Computed values

According to r2SCAN+rVV10, a film of Ta2O5(110) (C2/c) on Na2S5(001) (Pnma) has a work of separation of 0.73 J/m², a shortest distance across of 2.31 Å and an interface dipole of 0.39 eV.
According to r2SCAN+rVV10, a film of NbSi2(0001) (P6222) on Zn(0001) (P63/mmc) has a work of separation of 2.10 J/m², a shortest distance across of 2.43 Å and a contact potential of -0.22 eV.
At the r2SCAN+rVV10 level, 6H SiC(0001)B on Pna21 ZnGeN2(100) shows a work of separation of 2.94 J/m², a shortest distance across of 1.67 Å and an interface dipole of 0.0294 eV.
At the r2SCAN+rVV10 level, a film of Y2Si2O7(010) (C2/m) on InSb(110) (F-43m) shows a work of separation of 0.55 J/m², a shortest distance across of 2.17 Å and an interface dipole of -1.88 eV.
According to r2SCAN+rVV10, a film of TaN(100) (Fm-3m) on Ca4As2O(001) (I4/mmm) (remark: this method failed a lab check: work of separation) has a work of separation of 1.39 J/m².
At the r2SCAN+rVV10 level, AgMg(110) on B-ended MgB2(10−14) (aluminium diboride structure) shows a work of separation of 1.63 J/m², a work of adhesion (at most twice the metal's surface energy) of 1.63 J/m², a contact angle of 61 degrees and a spacing of 1.34 Å.
According to r2SCAN+rVV10, a film of Ir(110) (Fm-3m) on LaCrO3(001) (Pnma) (remark: this method failed a lab check: work of separation) has a work of separation of 2.34 J/m².
According to r2SCAN+rVV10, a film of AlN(10-10) (P63mc) on Na2PtO2(011) (Immm) has a work of separation of 1.94 J/m², a shortest distance across of 1.96 Å and an interface dipole of 4.10 eV.